Calculated properties

formula; space group; method; K0 [GPa]; observed
FeB2; Pnma; r²SCAN; 327; -
CdI2-type cobalt dibromide; -; r2SCAN0, Reuss's bound, as under hydrostatic pressure; 10; bulk modulus 24.9 GPa
W2Pd3Pt4; C2/m, #12; r²SCAN; 275; -
AlB2-type TiB2; P6/mmm; SCAN; 264; bulk modulus 251 GPa (298 K, adiabatic)
TiFeP; Pnma; r²SCAN; 168; -
Y2FeCoSi2; P-4m2, #115; r²SCAN; 92; -
Fe5Rh; C2/m, #12; r²SCAN; 192; -
La4Ni3Pd; Pmm2, #25; r²SCAN; 61; -